## InGa4As4P (R3m), partner: Mg(0001), face: (1 1 0)
r2SCAN+rVV10 results
work of adhesion to Mg(0001) (r2SCAN+rVV10): 1.04 J/m2
adhesion-to-cohesion ratio for contact with magnesium (0001) at the r²SCAN-rVV10 level: 0.73
excess energy per unit area of the interface with magnesium (0001) at the r²SCAN+rVV10 level: 0.50 J/m2